First-principles data

InHfMg$_2$ (P4/mmm) / HSE / frequency of the lowest Γ-point optical mode (negative values denote imaginary frequencies): 116.7 cm⁻¹
InAuNi$_2$ (P4/mmm) / HSE12s / frequency of the lowest Γ-point optical mode (negative values denote imaginary frequencies): 101.1 cm⁻¹